Calculated properties

r²SCAN run on NbTaC2 (space group R3m, No. 160) finished: interband ε2 (3 eV) = 20, interband ε2 (5 eV) = 11
r2SCAN+rVV10 run on Sn8IrCs4Sb (space group I4mm, No. 107) finished: density = 4.88 g/cm³, energy above competing phases = 81 meV/atom, cohesive energy = 3.25 eV/atom
PBEsol run on NaAuO2 (space group Cmcm), (100) surface, 5.4 Å film finished: surface energy = 0.25 J/m²
r2SCAN with HSE06 band edges run on PdZnSr3O6 (space group R-3c, No. 167), vacancy on the Zn sublattice, under the most favorable growth conditions for the defect finished: formation energy with Fermi level at valence band top (charge +2) = 3.26 eV, formation energy with Fermi level at valence band top (charge +1) = 2.86 eV, formation energy with Fermi level at valence band top (charge -1) = 3.85 eV, formation energy with Fermi level at valence band top (charge -2) = 5.33 eV
r²SCAN run on CaRhO3 (space group Cmcm), neutral O vacancy, site 8f at 0 0.37 0.55, O-rich finished: unrelaxed formation energy = 3.43 eV, change of net moment = 0.0 μB
r2SCAN+rVV10 shifted to the HSE06 gap run on OsICl6 (space group C2/m, No. 12) finished: refractive index at long wavelengths = 2.49, electronic permittivity = 6.22, refractive index at 589 nm = 2.60, birefringence at long wavelengths = 0.662, birefringence at 589 nm = 0.241, onset of direct absorption at 1 per μm = 1.29 eV
r²SCAN run on HgLi2SiSSe3 (space group Cm, No. 8) finished: median energy of the optical transitions = 5.701 eV
r2SCAN+rVV10 run on LaCo0.25Ru0.75Si (space group P4/nmm, No. 129), disordered solid solution finished: volume = 20.8 Å³ per atom
r2SCAN+rVV10 run on P63/mmc Ti(10-10) on P42/m PdS(001) finished: shortest distance across = 2.29 Å, interface dipole = -1.19 eV
r2SCAN with HSE06 band edges run on rutile tin dioxide (space group P4_2/mnm, No. 136), O interstitial finished: transition level above valence band (+2/+1) = 0.22 eV, transition level below conduction band (+2/+1) = 2.62 eV, transition level above valence band (+1/0) = 0.78 eV, transition level below conduction band (+1/0) = 2.06 eV
r²SCAN run on ZnAg6MgBa2 (space group C2/m, No. 12) finished: interband ε2 (3 eV) = 3.5, interband ε2 (5 eV) = 4.1
r2SCAN+rVV10 run on Ag4TeSe5 (space group P-1) finished: volume = 22.7 Å³ per atom
LDA run on MnMgP (space group P4/nmm, No. 129), (100) slab, 5.6 Å thick layer (remark: doubtful: it includes the strain energy of another functional's geometry) finished: surface energy = 1.86 J/m²
PET-MAD-S 1.6 (machine-learned potential) run on Hg2Zn4TeSSe4 (space group C2), +1.2% shear strain between [100] and [010] finished: lowest optical phonon at the zone centre (negative if imaginary) = 27.91 cm⁻¹
r²SCAN run on ThCr2Si2-type Ni2BaAs2 finished: electrons per atom (filled shells, As 4p) = 4.1, band centre from the Fermi level (filled shells, As 4p) = -3.71 eV
r2SCAN+rVV10 run on beta-K2SO4-type rubidium tetrabromozincate finished: energy of formation = -1.62 eV per atom
N12-SX run on SnCa2Sr4GeSe8 (space group C2/m, No. 12) finished: theoretical band gap = 2.35 eV
HSE06 run on Mg6CuZn (space group I4/mmm) (remark: doubtful: it includes the strain energy of another functional's geometry) finished: energy of formation = -0.02 eV per atom
r²SCAN run on La2Ba2Se5 (space group Cmce, No. 64) finished: energy of formation = -2.37 eV per atom
r²SCAN run on RuCo3Sb12 (space group R-3, No. 148) finished: theoretical band gap = 0.00 eV
r2SCAN with spin–orbit coupling run on Bi2CaO4 (space group C2/c, No. 15), hole carriers (remark: The holes are so heavy that they may hop rather than move in bands, which the calculation assumes) finished: Seebeck coefficient at 600 K (doping 1e+18 per cm³) = 752 μV/K, Seebeck coefficient at 600 K (doping 1e+19 per cm³) = 554 μV/K, Seebeck coefficient at 600 K (doping 1e+20 per cm³) = 356 μV/K, Seebeck coefficient at 600 K (doping 1e+21 per cm³) = 160 μV/K
r²SCAN run on Ir5V4Mg (space group P4/mmm, No. 123) finished: energy of formation = -0.54 eV per atom
HSE06 run on Sn3CdPb2S6 (space group C2/m, No. 12) finished: theoretical band gap = 0.90 eV
r2SCAN with HSE06 band edges run on Cu2SrO4 (space group I4_1/a, No. 88), Cu-on-Sr antisite, equilibrated with the crystal's decomposition phases (remark: further charges may be stable) finished: formation energy with Fermi level at valence band top (charge +2) = 1.98 eV, formation energy with Fermi level at valence band top (charge 0) = 2.35 eV, formation energy with Fermi level at valence band top (charge -1) = 4.18 eV
r²SCAN run on MnMo5W6 (space group P-1, No. 2) finished: resistivity times mean free path along worst axis = 18.4 ×10⁻¹⁶ Ω m²
r²SCAN run on PrMn2Si2 (space group I4/mmm), (101) surface, ending in half a plane of Pr over Mn (remark: 4f moments left out) finished: moment within spheres of topmost atoms (Mn) = 3.71 μB
r²SCAN run on MnZnCu2S4 (space group I-42m, No. 121) finished: mean Bader basin volume (Cu) = 13.1 Å³, mean Bader basin volume (Zn) = 12.9 Å³, mean Bader basin volume (Mn) = 12.5 Å³, mean Bader basin volume (S) = 24.3 Å³
HSE06 run on Cd2SbAs3 (space group C2, No. 5) finished: theoretical band gap = 0.76 eV
PBEsol run on In2Mg2O5 (space group P6_3/mmc, No. 194) finished: median energy of the optical transitions = 7.478 eV
PBEsol run on GaIn4P5 (space group I-4, No. 82), uniaxially strained by -4.5% along [100], zero transverse strain finished: lowest optical phonon at the zone centre (negative if imaginary) = 73.92 cm⁻¹
r²SCAN run on ScLa3O6 (space group R-3, No. 148) finished: lattice thermal conductivity along a at 300 K by the Boltzmann equation in r2SCAN = 5.57 W/(m K), lattice thermal conductivity along b at 300 K by the Boltzmann equation in r2SCAN = 5.57 W/(m K), lattice thermal conductivity along c at 300 K by the Boltzmann equation in r2SCAN = 4.91 W/(m K), free path beyond which half of the heat is carried at 300 K by the Boltzmann equation in r2SCAN = 67.5 nm, mean lattice thermal conductivity with one isotope of each element at 300 K by the Boltzmann equation in r2SCAN = 5.35 W/(m K), share of the heat-carrying phonons' scattering that is by four-phonon collisions at 300 K by the Boltzmann equation in r2SCAN = 2.8 %
r2SCAN+rVV10 and r2SCAN run on MoWS4 (space group P-3m1, No. 164) finished: strongest Raman line = 384 cm-1, strongest Raman line percent of area = 29, strongest Raman line efficiency = 1100 ×10⁻⁹ per cm per sr, total Raman efficiency = 3900 ×10⁻⁹ per cm per sr, mean electronic permittivity = 11.18